[PBEsol] YPt2 (space group Fd-3m): N(E) within ~0.2 eV of E_F = 0.550 states/eV per atom, isotropically averaged Drude plasma energy = 3.708 eV, (ρλ)_avg over directions = 17.02 10⁻¹⁶ Ω m²
[rev-vdW-DF2] cobalt ditelluride, free-standing 2D crystal, two layers, parallel, Te over Co: N(E) within ~0.2 eV of E_F = 0.570 states/eV per atom
[PBE] γ-TiCu, -2.4% biaxial strain in the (110) plane: N(E) within ~0.2 eV of E_F = 0.592 states/eV per atom, average electron speed at the Fermi level = 3.859 10⁵ m/s, strain energy per atom = 15.78 meV atom⁻¹, average in-plane stress (tensile positive) = -7.156 GPa
[PBE] AlB2-type TiB2 (space group P6/mmm), +2.4% uniaxial strain along [1-100], other dimensions held: N(E) within ~0.2 eV of E_F = 0.124 states/eV per atom
[PBE] CsCl-type YCu: N(E) within ~0.2 eV of E_F = 0.602 states/eV per atom, average electron speed at the Fermi level = 5.688 10⁵ m/s
[vdW-DF-cx] γ-titanium aluminide (space group P4/mmm): N(E) within ~0.2 eV of E_F = 0.895 states/eV per atom, average electron speed at the Fermi level = 3.730 10⁵ m/s, isotropically averaged Drude plasma energy = 4.897 eV, intraband plasma energy for polarisation parallel to the basal plane = 5.079 eV, c-axis Drude plasma frequency = 4.512 eV, (ρλ)_avg over directions = 8.708 10⁻¹⁶ Ω m²
[PBE] LaIr3B2 (space group P6/mmm): N(E) within ~0.2 eV of E_F = 0.376 states/eV per atom
[PBE] rock-salt scandium arsenide, at 10 GPa: N(E) within ~0.2 eV of E_F = 0.134 states/eV per atom
[PBE] RhO2 (space group P42/mnm): N(E) within ~0.2 eV of E_F = 0.609 states/eV per atom
[PBEsol] NaCl-type hafnium monoboride: N(E) within ~0.2 eV of E_F = 0.532 states/eV per atom, average electron speed at the Fermi level = 6.950 10⁵ m/s, isotropically averaged Drude plasma energy = 7.168 eV, (ρλ)_avg over directions = 6.919 10⁻¹⁶ Ω m²
[PBE] CoPt₂Si₆ (space group P3̄m1): N(E) within ~0.2 eV of E_F = 0.179 states/eV per atom
[PBEsol] Nb₂CN (space group P6̄m2): N(E) within ~0.2 eV of E_F = 0.415 states/eV per atom
[LDA+SOC] CaCu5-type LaCu₅ (space group P6/mmm): N(E) within ~0.2 eV of E_F = 0.659 states/eV per atom
[PBE] PtSn₄ (space group Ccce), (001) surface, 9.6 Å film (remark: doubtful): N(E) within ~0.2 eV of E_F = 0.531 states/eV per atom
[LDA] LaCoSi (space group P4/nmm), (100) surface, 8.0 Å film: N(E) within ~0.2 eV of E_F = 0.573 states/eV per atom
[PW91] hcp Zn (space group P63/mmc): N(E) within ~0.2 eV of E_F = 0.193 states/eV per atom, average electron speed at the Fermi level = 14.63 10⁵ m/s, isotropically averaged Drude plasma energy = 9.231 eV, intraband plasma energy for polarisation parallel to the basal plane = 8.665 eV, c-axis Drude plasma frequency = 10.27 eV, (ρλ)_avg over directions = 9.246 10⁻¹⁶ Ω m²; vs experimental value: plasma energy = 10 eV, plasma energy = 10.01 eV